First-principles data

EuCuScSeS2 (Cmcm) by r2SCAN => energy above the convex hull 22 meV atom⁻¹, atomisation energy per atom 4.86 eV/atom, density 5.37 g/cm^3
Cs2NiO12Pu3 (#166) by r2SCAN => energy above the convex hull 42 meV atom⁻¹, atomisation energy per atom 5.09 eV/atom, density 6.83 g/cm^3, SOC-corrected formation energy -2.411 eV/atom
CaCoF4 (#88) by r2SCAN+U => energy above the convex hull 25 meV atom⁻¹, density 3.87 g/cm^3
Cl2CuO2Pb2 (#139) by r2SCAN+rVV10 => energy above the convex hull 37 meV atom⁻¹, atomisation energy per atom 3.89 eV/atom, density 7.70 g/cm^3, SOC-corrected formation energy -1.130 eV/atom
CaS4TlV (#11) by r2SCAN+rVV10 => energy above the convex hull 37 meV atom⁻¹, atomisation energy per atom 4.37 eV/atom, density 4.05 g/cm^3, SOC-corrected formation energy -1.230 eV/atom
As2MnRb4S8 (#2) by r2SCAN+rVV10 => energy above the convex hull 7 meV atom⁻¹, atomisation energy per atom 3.43 eV/atom, density 3.16 g/cm^3
BaAg(SeO3)2 (C2/c) by r2SCAN => energy above the convex hull 61 meV atom⁻¹, atomisation energy per atom 4.01 eV/atom, density 4.68 g/cm^3
NiPd5Te (P4/mmm) by r2SCAN => energy above the convex hull 51 meV atom⁻¹, atomisation energy per atom 4.05 eV/atom, density 10.36 g/cm^3, SOC-corrected formation energy -0.121 eV/atom
S4Sn2U (#55) by r2SCAN+rVV10 => energy above the convex hull 60 meV atom⁻¹, atomisation energy per atom 4.61 eV/atom, density 4.99 g/cm^3
BiNa4S8Tb3 (#166) by r2SCAN (remark: 4f levels left out) => energy above the convex hull 0.0 meV atom⁻¹, density 4.64 g/cm^3, SOC-corrected formation energy -1.803 eV/atom
AgCl6CuSc (#15) by r2SCAN+U => energy above the convex hull 24 meV atom⁻¹, density 3.41 g/cm^3
NaSSbSe (#160) by r2SCAN => energy above the convex hull 52 meV atom⁻¹, atomisation energy per atom 3.01 eV/atom, density 4.37 g/cm^3, SOC-corrected formation energy -0.723 eV/atom
BiInO3 (#148) by r2SCAN => energy above the convex hull 81 meV atom⁻¹, atomisation energy per atom 4.13 eV/atom, density 8.62 g/cm^3, SOC-corrected formation energy -1.389 eV/atom
Br5ClSr3 (#10) by r2SCAN+rVV10 => energy above the convex hull 72 meV atom⁻¹, atomisation energy per atom 4.07 eV/atom, density 3.53 g/cm^3
2H-S2V by r2SCAN+rVV10 => energy above the convex hull 14 meV atom⁻¹, atomisation energy per atom 4.75 eV/atom, density 3.62 g/cm^3
KLiO2Pb (#12) by r2SCAN+rVV10 => energy above the convex hull 27 meV atom⁻¹, atomisation energy per atom 3.86 eV/atom, density 5.47 g/cm^3, SOC-corrected formation energy -1.553 eV/atom
CaCu2O3 (#65) by r2SCAN+U => energy above the convex hull 39 meV atom⁻¹, density 5.01 g/cm^3
O5PdTc (#1) by r2SCAN+rVV10 => energy above the convex hull 104 meV atom⁻¹, atomisation energy per atom 4.61 eV/atom, density 4.15 g/cm^3
C12H38B4N2O6 (#2) by r2SCAN+rVV10 => energy above the convex hull 326 meV atom⁻¹, atomisation energy per atom 4.08 eV/atom, density 1.19 g/cm^3
F7LiO3V3 (#1) by r2SCAN+U => energy above the convex hull 32 meV atom⁻¹, density 3.38 g/cm^3
CaCuTeF (P4/nmm) by r2SCAN => energy above the convex hull 49 meV atom⁻¹, atomisation energy per atom 4.33 eV/atom, density 5.52 g/cm^3, SOC-corrected formation energy -2.047 eV/atom
Fe2Li8Mn2O11 (#1) by r2SCAN+U => energy above the convex hull 63 meV atom⁻¹, density 3.58 g/cm^3
As3Co3H2NaO12 (#15) by r2SCAN+U => energy above the convex hull 0.0 meV atom⁻¹, density 4.41 g/cm^3
B2Cr2Ni (#71) by r2SCAN => energy above the convex hull 7 meV atom⁻¹, atomisation energy per atom 5.15 eV/atom, density 6.74 g/cm^3
FrOH·H2O (#38) by r2SCAN => energy above the convex hull 0.0 meV atom⁻¹, density 5.31 g/cm^3, SOC-corrected formation energy -1.269 eV/atom
F6Tl2V (#12) by r2SCAN+U => energy above the convex hull 0.0 meV atom⁻¹, density 6.66 g/cm^3, SOC-corrected formation energy -2.593 eV/atom
Br6LaMgRb (#163) by r2SCAN+rVV10 => energy above the convex hull 73 meV atom⁻¹, atomisation energy per atom 3.74 eV/atom, density 3.65 g/cm^3
O5PaRbTi (#15) by r2SCAN => energy above the convex hull 35 meV atom⁻¹, atomisation energy per atom 6.57 eV/atom, density 5.31 g/cm^3, SOC-corrected formation energy -3.333 eV/atom
Ag2F4Sr (#65) by r2SCAN => energy above the convex hull 80 meV atom⁻¹, atomisation energy per atom 3.98 eV/atom, density 5.99 g/cm^3
Na2S4TiY (#10) by r2SCAN => energy above the convex hull 46 meV atom⁻¹, atomisation energy per atom 4.67 eV/atom, density 3.11 g/cm^3
Br6PdRu (#12) by r2SCAN+rVV10 => energy above the convex hull 16 meV atom⁻¹, atomisation energy per atom 2.87 eV/atom, density 5.24 g/cm^3
Bi25FeO40 (P23) by r2SCAN+U => energy above the convex hull 12 meV atom⁻¹, density 9.12 g/cm^3, SOC-corrected formation energy -1.198 eV/atom